Within r²SCAN+SOC, the Pt-Cu compound Pt7Cu [#225] is found to have a unit cell volume (Z = 4) of 476.0 Å³.

the tantalum molybdenum nitride TaMoN [#129] was studied in revTPSS, where its conventional cell volume equals 73.50 Å³ and its number of atoms in the cell equals 6.